Computed values

According to PET-OMat-S (machine-learned potential), Ag1 Pt1 Y2 (space group P4/mmm) has a unit-cell volume (4 atoms) of 91.06 Å³.